Crystal, Space group, System, Theory, Result
perovskite thallium manganese trifluoride (TlMnF3), -, -, r2SCAN+U, phonon entropy at 50 K 31.0 J/(mol K); phonon entropy at 100 K 73.5 J/(mol K); phonon entropy at 200 K 138.0 J/(mol K); phonon entropy at 298 K 182.5 J/(mol K); phonon entropy at 600 K 265.5 J/(mol K); phonon entropy at 1000 K 328.5 J/(mol K)
monoclinic Sr2Au2In3 intermetallic, C2/m, -, r²SCAN, ΔE_hull 76 meV per atom; cohesive energy 3.13 eV per atom; DOS at EF 0.52 per eV per atom; γ_band 8.54 mJ/(mol K²); density 8.21 g cm⁻³; formation energy E_f calculated with spin–orbit coupling (SOC) -0.618 eV per atom
tetragonal Sr2Mn2OSe2F2, I4/mmm, -, r²SCAN, isochoric molar heat capacity at 50 K 64.8 J/(mol K); isochoric molar heat capacity at 100 K 135.9 J/(mol K); isochoric molar heat capacity at 200 K 190.8 J/(mol K); isochoric molar heat capacity at 298 K 207.0 J/(mol K); isochoric molar heat capacity at 600 K 219.6 J/(mol K); isochoric molar heat capacity at 1000 K 223.2 J/(mol K)
Ce2PaNp3P6, C2/m, -, r²SCAN, ΔE_hull 2 meV per atom; cohesive energy 5.58 eV per atom; DOS at EF 0.61 per eV per atom; γ_band 17.2 mJ/(mol K²); density 8.03 g cm⁻³
monoclinic calcium iron molybdenum oxide (Ca2FeMo3O12), C2/c, -, "harmonic phonons (r2SCAN+U, with PBEsol+U's Born charges)", "vibrational entropy at 298 K (r2SCAN+U) 378 J/(mol K); minimum phonon frequency over cell-doubling q-points calculated with r2SCAN+U (negative values indicate imaginary modes) 32 cm^-1; ratio of upper to lower edge of the lowest phonon band gap (r2SCAN+U, 1 if no gap) 1.63; highest Γ-point phonon frequency without LO-TO splitting (r2SCAN+U) 899 cm^-1; lowest q = 0 optical phonon wavenumber at the r2SCAN+U level (negative for an unstable mode) 61 cm^-1; centroid of the r2SCAN+U phonon DOS 372 cm^-1"
CsTaTeO6, P4122, element: Cs, "r2SCAN, harmonic", "upper-to-lower edge frequency ratio of the lowest phonon band gap (r2SCAN, 1 if no gap) 1.03; r2SCAN-calculated energy of zero-point motion 66.6 meV per atom; vib. entropy (298 K, r2SCAN) 201.6 J/(mol K); r2SCAN Cs-projected mean phonon frequency ⟨ω⟩ 54 cm^-1; average force constant of the Cs atoms from the r2SCAN meta-GGA 26 N/m; one-dimensional root-mean-square displacement of cesium at 0 K from r2SCAN 0.0492 Å"
orthorhombic Ag3Zn5 intermetallic, Cmmm, -, r²SCAN, ΔE_hull 32 meV per atom; cohesive energy 2.01 eV per atom; DOS at EF 0.21 per eV per atom; γ_band 3.92 mJ/(mol K²); density 8.91 g cm⁻³
tetragonal ErCoIn5 intermetallic, P4/mmm, -, r²SCAN, ΔE_hull 1 meV per atom; DOS at EF 0.32 per eV per atom; γ_band 5.25 mJ/(mol K²); density 8.75 g cm⁻³
Ir4CoRu4, Imm2, -, PBEsol+DMFT, Sommerfeld coefficient γ 23.850 mJ/(mol K²)
orthorhombic calcium lanthanum cobalt germanide (CaLaCo2Ge4), Amm2, -, r²SCAN, ΔE_hull 34 meV per atom; cohesive energy 4.40 eV per atom; DOS at EF 0.55 per eV per atom; γ_band 10.32 mJ/(mol K²); density 6.49 g cm⁻³
tetragonal cadmium zinc sulfide (Cd4ZnS5), I-4, -, "r2SCAN+rVV10, harmonic", "upper-to-lower edge frequency ratio of the lowest phonon band gap (r2SCAN, 1 if no gap) 1.46; r2SCAN-calculated energy of zero-point motion 34.1 meV per atom; vib. entropy (298 K, r2SCAN) 349 J/(mol K)"
Ag2GaS3, Cc, -, r²SCAN, ΔE_hull 76 meV per atom; cohesive energy 3.29 eV per atom; DOS at EF 0.62 per eV per atom; γ_band 8.76 mJ/(mol K²); density 4.81 g cm⁻³
cubic NbIr3 intermetallic, Pm-3m, -, PBEsol+DMFT, Sommerfeld coefficient γ 3.416 mJ/(mol K²)
orthorhombic VW5Ir6 intermetallic, Immm, -, r²SCAN, ΔE_hull 14 meV per atom; cohesive energy 7.61 eV per atom; DOS at EF 0.51 per eV per atom; γ_band 14.4 mJ/(mol K²); density 20 g cm⁻³; formation energy E_f calculated with spin–orbit coupling (SOC) -0.330 eV per atom
rhombohedral perovskite LaCuO3, -, "+2.4% [0001] uniaxial strain, lateral dimensions fixed", PBEsol+DMFT, Sommerfeld coefficient γ 3.595 mJ/(mol K²)
orthorhombic MnFeCo6 intermetallic, Cmmm, -, PBEsol+DMFT, Sommerfeld coefficient γ 79.872 mJ/(mol K²)
BaSi4O9, P-6c2, -, r²SCAN, isochoric molar heat capacity at 50 K 29 J/(mol K); isochoric molar heat capacity at 100 K 76 J/(mol K); isochoric molar heat capacity at 200 K 158 J/(mol K); isochoric molar heat capacity at 298 K 216 J/(mol K); isochoric molar heat capacity at 600 K 298 J/(mol K); isochoric molar heat capacity at 1000 K 329 J/(mol K)
monoclinic Pd8B2Sb, C2/m, -, r²SCAN, ΔE_hull 91 meV per atom; cohesive energy 4.58 eV per atom; DOS at EF 0.36 per eV per atom; γ_band 9.2 mJ/(mol K²); density 10.73 g cm⁻³; formation energy E_f calculated with spin–orbit coupling (SOC) -0.234 eV per atom
tetragonal Mn3MoCo4 intermetallic, I4/mmm, -, PBEsol+DMFT, Sommerfeld coefficient γ 78.944 mJ/(mol K²)
cubic Hf3Ga intermetallic, Pm-3m, -, r²SCAN, ΔE_hull 92 meV per atom; cohesive energy 5.74 eV per atom; DOS at EF 0.73 per eV per atom; γ_band 6.84 mJ/(mol K²); density 12.71 g cm⁻³; formation energy E_f calculated with spin–orbit coupling (SOC) -0.253 eV per atom
Ti5CrRh4, P4/mmm, "(110) surface, 4.2 Å film", PBEsol+DMFT, Sommerfeld coefficient γ 38.88 mJ/(mol K²)
tetragonal Ca2Al(SO4)2ClF2·4H2O, I4/m, -, r²SCAN, isochoric molar heat capacity at 50 K 78 J/(mol K); isochoric molar heat capacity at 100 K 182 J/(mol K); isochoric molar heat capacity at 200 K 316 J/(mol K); isochoric molar heat capacity at 298 K 406 J/(mol K); isochoric molar heat capacity at 600 K 538 J/(mol K); isochoric molar heat capacity at 1000 K 602 J/(mol K)
MgZn2Ga2, I4/mmm, -, r²SCAN, ΔE_hull 57 meV per atom; cohesive energy 2.11 eV per atom; DOS at EF 0.20 per eV per atom; γ_band 2.35 mJ/(mol K²); density 5.65 g cm⁻³
tetragonal Y2ScCSb, P4/mmm, -, r²SCAN, ΔE_hull 91 meV per atom; cohesive energy 5.29 eV per atom; DOS at EF 0.65 per eV per atom; γ_band 7.70 mJ/(mol K²); density 5.48 g cm⁻³; formation energy E_f calculated with spin–orbit coupling (SOC) -0.806 eV per atom
tetragonal Mg5Pd4Au intermetallic, P4/mmm, -, r²SCAN, ΔE_hull 2 meV per atom; cohesive energy 3.53 eV per atom; DOS at EF 0.35 per eV per atom; γ_band 8.4 mJ/(mol K²); density 7.69 g cm⁻³; formation energy E_f calculated with spin–orbit coupling (SOC) -0.694 eV per atom
Ba2Ni9B6, R-3c, -, r²SCAN, ΔE_hull 0.0 meV per atom; cohesive energy 5.21 eV per atom; DOS at EF 0.37 per eV per atom; γ_band 14.8 mJ/(mol K²); density 6.98 g cm⁻³
monoclinic strontium calcium nitride (SrCaN2), C2/m, -, "r2SCAN, harmonic, at constant volume", "constant-volume heat capacity at 298 K (r2SCAN, harmonic approximation) 84.8 J/(mol K)"
orthorhombic Mg4In5Bi intermetallic, Pmmm, -, r²SCAN, ΔE_hull 99 meV per atom; cohesive energy 2.17 eV per atom; DOS at EF 0.40 per eV per atom; γ_band 9.4 mJ/(mol K²); density 6.01 g cm⁻³; formation energy E_f calculated with spin–orbit coupling (SOC) -0.063 eV per atom
monoclinic barium sulfide (BaS8), C2, element: Ba, "r2SCAN, harmonic", "upper-to-lower edge frequency ratio of the lowest phonon band gap (r2SCAN, 1 if no gap) 1.17; r2SCAN-calculated energy of zero-point motion 38.4 meV per atom; vib. entropy (298 K, r2SCAN) 311.4 J/(mol K); r2SCAN Ba-projected mean phonon frequency ⟨ω⟩ 74 cm^-1; average force constant of the Ba atoms from the r2SCAN meta-GGA 57 N/m"
Nb5V, C2/m, -, PBEsol+DMFT, Sommerfeld coefficient γ 25.914 mJ/(mol K²)
cubic GaB3N4, P-43m, -, PET-OMAD-S (machine-learned potential), mean linear expansion coefficient α at 300 K 2.763 10⁻⁶/K; overall Grueneisen parameter (T = 300 K) 0.930; Cp(300 K) 94.40 J/(mol K); entropy at 298.15 K 55.016 J/(mol K)
CuFeAtO6, P42nm, -, r2SCAN+U, ΔE_hull 114 meV per atom; DOS at EF 0.18 per eV per atom; γ_band 3.78 mJ/(mol K²); density 6.88 g cm⁻³; formation energy E_f calculated with spin–orbit coupling (SOC) -0.638 eV per atom